{"compound": "Cd2Ti5Zn", "space_group": "#139", "method": "PBEsol", "volume [Å3/atom]": 16.7}
{"compound": "Al5Sb3As2", "space_group": "Cm", "system": "+2.25% biaxial strain in the (001) plane", "method": "r²SCAN", "volume [Å3/atom]": 27.4}
{"compound": "V6Mo5As", "space_group": "Immm", "method": "r²SCAN", "volume [Å3/atom]": 14.2}
{"compound": "FeGaNbRu", "space_group": "#216", "method": "r²SCAN", "volume [Å3/atom]": 13.8}